DFT results

Zn2Ti3 in I4/mmm | r2SCAN | bulk modulus 114 GPa
VErO3 in Pnma | r2SCAN+U (remark: 4f levels left out; 4f moments left out) | bulk modulus 206 GPa
TlBa3Br in P21/m | r2SCAN+rVV10 | bulk modulus 14.8 GPa
NiSr2Ba6 in Fm-3m | r2SCAN | bulk modulus 9.4 GPa